DFT results

Calculations on LuRhPt in Imma with r2SCAN+SOC yield a unit-cell volume (Z = 4) of 209.8 Å³.